Q: What does DFT (r2SCAN) give for lithium silver bismuth iodide (Li2AgBiI6) (R3)?
A: The cell volume V (hexagonal axes, Z = 3) is 1064 Å³.

Task: estimate the r²SCAN+D3(BJ)-ATM result for magnesium tungsten oxide (Mg2WO5) (Cmcm).
Answer: cell volume V (Z = 4) 380.0 Å³ and volume per atom 11.88 Å³

Q: What does r²SCAN+rVV10 give for copper cobalt sulfide (CuCoS2) (P21/m)?
A: The cell volume V (8 atoms) is 126.6 Å³.

Q: What does SevenNet-0 (machine-learned potential) give for intermetallic MnFe2Zn (P4/mmm)?
A: The cell volume V is 46.90 Å³ and the number of atoms in the cell is 4.